DFT results

| Crystal | Functional | Remark | Density [g/cm^3] | Modulus of elasticity in tension [GPa] | Mean coordination of the cations | Average bond length [Å] | Formation energy E_f [eV/atom] |
|---|---|---|---|---|---|---|---|
| amorphous B2O3–SiO2–Al2O3 (43 mol% B2O3, 51.9 mol% SiO2, 5.2 mol% Al2O3) | r2SCAN+rVV10 | a learned potential made the glass | 2.021 | 37.000 | 3.419 | 1.499 | -2.721 |